DFT results

At the r²SCAN level, Zr4Mg2O (space group C2/m) shows a calculated Eg of 0.0 eV.

At the r²SCAN with HSE06 band edges level, a nitrogen-on-aluminum antisite defect (N(Al)) in ordered Sc0.125Al0.875N (space group Cm) (Wyckoff position 2a (0.51, 0, 0.01)) shows a transition level (2+/0) above Ev of 1.40 eV, a transition level (2+/0) below Ec of 3.95 eV, an acceptor level (0/-) above Ev of 2.75 eV, an acceptor level (0/-) below Ec of 2.60 eV, a transition level (3-/4-) above Ev of 5.06 eV and a transition level (3-/4-) below Ec of 0.29 eV.

According to r²SCAN, the Pd/3C-SiC (001) interface has an interface energy per unit area of -0.16 J m-2.

At the r²SCAN level, Ag3Li4KCl12 (space group Im-3) shows a K-site Vzz of 0.00 ×10²¹ V/m², a Li-site Vzz of 0.01 ×10²¹ V/m², an Ag-site Vzz of -2.18 ×10²¹ V/m², a quadrupole asymmetry parameter for silver of 0.72, a Cl-site Vzz of 17.2 ×10²¹ V/m² and a quadrupole asymmetry parameter for chlorine of 0.33.

According to SCAN+rVV10, TlHSe (space group P-1) has a hole eff. mass (directional harmonic avg.) of 1.767 mₑ.

At the HSE06 + SOC level, electrons in orthorhombic CaCl2 (space group Pnnm) shows a thermoelectric power at 300 K and a carrier density of 1e+18 cm⁻³ of -485 μV K⁻¹, a thermoelectric power at 300 K and a carrier density of 1e+19 cm⁻³ of -291 μV K⁻¹, a thermoelectric power at 300 K and a carrier density of 1e+20 cm⁻³ of -128 μV K⁻¹ and a thermoelectric power at 300 K and a carrier density of 1e+21 cm⁻³ of -56 μV K⁻¹.

According to HSE06 + SOC, hole carriers in Al2CS (space group I-42d) has a peak τ-scaled power factor σS²/τ at 300 K of 27 ×10¹⁰ W/(m K² s), a peak τ-scaled power factor σS²/τ at 600 K of 75 ×10¹⁰ W/(m K² s) and a peak τ-scaled power factor σS²/τ at 900 K of 120 ×10¹⁰ W/(m K² s).

At the r²SCAN level, La in place of Ni at the interface of NiSi(010) on Si(001) (1.69×10¹⁴ per cm²) (remark: another sort of site lies lower; a lone dopant may differ; an idealized interface; this method failed its lab check) shows a site energy when replacing nickel in the second atomic layer of NiSi, with the main interface site taken as zero of 0.00 eV, an energy of the Si-site substitutional defect in the first atomic layer on the NiSi side, relative to the primary interface site of -0.04 eV, a site energy when replacing silicon in the second atomic layer of NiSi, with the main interface site taken as zero of -0.16 eV, a ΔE vs. main interface site (Ni site, 3rd atomic layer of NiSi) of 1.37 eV, an energy change on moving the impurity from the main interface site to the Ni site in the bulk of NiSi of 3.02 eV and an energy change on moving the impurity from the main interface site to the Si site in the bulk of NiSi of 2.30 eV.

According to r²SCAN, Zn2Fe5V3 (space group P4/nmm) (remark: the magnetic order is undecided) has a magnetic moment per atom of 0.0 Bohr magnetons per atom.

According to HSE06 + SOC, the junction between Ge and InxGa1−xP (x = 0.625), coherently strained to (110)-oriented Ge (remark: this method failed a lab check: barrier for electrons) has a conduction band lineup (In0.625Ga0.375P measured from Ge) of 0.127 eV.

At the r²SCAN level, GaCo4Mn3 (space group I4/mmm) shows a nearest-neighbour Mn–Co distance of 2.43 Å and a nearest-neighbour Co–Ga distance of 2.48 Å.

At the r²SCAN+rVV10 shifted to the HSE06 gap level, Ga4AgTe7 (space group Pmn21) shows a calculated optical absorption onset relative to Eg of 0.18 eV, a direct-transition absorption onset at α = 10 × 10⁴ cm⁻¹ of 0.73 eV and a theoretical maximum power conversion efficiency of a 0.5 μm thick solar cell from direct absorption of 12.1 %.

According to HSE, FePS (space group P2/m) has a calculated band gap in one spin channel of 0.94 eV.

According to HSEsol+SOC, In2Zn2O5 (space group R3m) has a calculated minimum direct energy gap of 2.357 eV.

According to r²SCAN+U, ZnMnC2O6 (space group R-3) has a highest lattice vibrational frequency of 1559 1/cm, a highest longitudinal-optic mode frequency at the Brillouin zone centre of 1559 1/cm, a ⟨ωph⟩ of 555 1/cm, a Debye temperature from the mean phonon frequency of 1065 K, a largest gap in the vibrational density of states (VDOS) of 312 1/cm and a vibrational zero-point energy of 103.2 meV atom⁻¹.

At the r²SCAN level, AgCa2Si (space group Fm-3m) shows a B0 of 49 GPa.

At the r²SCAN level, Ta2BaO6 (space group C2/m) shows a ratio of bulk modulus to shear modulus of 2.07, a compressional wave velocity of 4.71 km s⁻¹, a speed of sound (transverse waves) of 2.55 km s⁻¹, an average elastic wave velocity vm of 2.85 km s⁻¹, a Debye temperature TD of 339 K and a glass limit of κ_lat of 0.87 W m-1 K-1.

According to r²SCAN, SrLaNi2Sb2 (space group P-3m1) has a Fermi-level DOS projected onto Sr 4d orbitals (per eV per Sr atom) of 0.11, a Fermi-level DOS projected onto La 5d orbitals (per eV per La atom) of 0.23, a Fermi-level DOS projected onto La 4f orbitals (per eV per La atom) of 0.046, a Fermi-level DOS projected onto Ni 3d orbitals (per eV per Ni atom) of 0.45, a Fermi-level DOS projected onto Sb 5s orbitals (per eV per Sb atom) of 0.009 and a Fermi-level DOS projected onto Sb 5p orbitals (per eV per Sb atom) of 0.25.

At the r²SCAN+rVV10 level, La4GeAs2S (space group P2/m) shows a real part of the dielectric function at 633 nm of 5.5 and an imaginary part of the relative permittivity at 633 nm of 7.9.

According to r²SCAN, hexagonal CrSi2 has a specific heat (300 K) of 0.565 kJ/(kg K).

At the GGA-PBEsol level, Cu3Mg2As (space group R-3m) shows an elastic stiffness constant C33 of 166.8 GPa, an elastic stiffness constant C44 of 44.66 GPa, a Poisson's ratio (Voigt–Reuss–Hill average) of 0.280, a speed of sound (longitudinal, polycrystalline) of 5.255 km s⁻¹, a transverse elastic wave velocity in the polycrystal of 2.906 km s⁻¹ and a ΘD (elastic) of 393.9 K.

According to r²SCAN, CoSn-type SnFe has a vibrational Helmholtz energy A_vib at 50 K of 29 meV atom⁻¹, a vibrational Helmholtz energy A_vib at 100 K of 25 meV atom⁻¹, a vibrational Helmholtz energy A_vib at 200 K of 5 meV atom⁻¹, a vibrational Helmholtz energy A_vib at 298 K of -26 meV atom⁻¹, a vibrational Helmholtz energy A_vib at 600 K of -164 meV atom⁻¹ and a vibrational Helmholtz energy A_vib at 1000 K of -406 meV atom⁻¹.

At the r²SCAN level, GaAuAgMg (space group F-43m) shows an unscreened Drude plasma energy of 7.54 eV, a lowest plasmon energy of 11.65 eV, a plasmonic FOM (−Re ε/Im ε) at 633 nm of 0.09, a total solar absorptance of an opaque surface of 29 %, a daylight transmission at 10 nm thickness of 15 % and an average imaginary part of the interband relative permittivity (800–2500 nm) of 19.

At the r²SCAN+rVV10 level, Ru(0001) on WSi2(110) (molybdenum disilicide structure) shows an interlayer distance at the interface of 2.02 Å.